First-principles data

r2SCAN run on InGaAsSb (Pmm2) finished: unit cell volume (4 atoms) = 114.8 Å³, volume per atom = 28.70 Å³
PET-OMat-S (machine-learned potential) run on rhombohedral BaBiO3 finished: conventional cell volume (hexagonal axes) = 517.3 Å³, number of formula units Z = 6